beta-tin-type InSb (I-4m2) was studied in DFT (PBEsol), where its cell volume equals 107.1 Å³ and its number of atoms in the cell equals 4.
Sr3Ti2HfO9 (P4/mmm) was studied in DFT (PBE), where its cell volume equals 194.1 Å³ and its number of formula units Z equals 1.
cesium rubidium uranium fluoride (Cs2RbUF8) (I-4m2) was studied in r²SCAN+U, where its cell volume equals 509.0 Å³ and its number of atoms in the cell equals 24.
Within DFT (r2SCAN), mercury niobium nitride (Hg3Nb13N12) (P-6m2) is found to have a cell volume (Z = 1) of 342.7 Å³.
Within rev-vdW-DF2, ZnSiSb2 (I-42d) is found to have a cell volume (16 atoms) of 457.4 Å³.
Within hybrid DFT (HSE06), the Sr-Au-Bi compound SrAuBi (P6_3/mmc) is found to have a cell volume of 180.6 Å³ and a number of formula units Z of 2.
Within DFT (r2SCAN), Al1 As2 In3 Sb2 (C2) is found to have a cell volume of 481.6 Å³ and a number of atoms in the cell of 16.
Al2 As1 In1 N2 (P3m1) was studied in optB88-vdW, where its cell volume equals 97.14 Å³ and its number of atoms in the cell equals 6.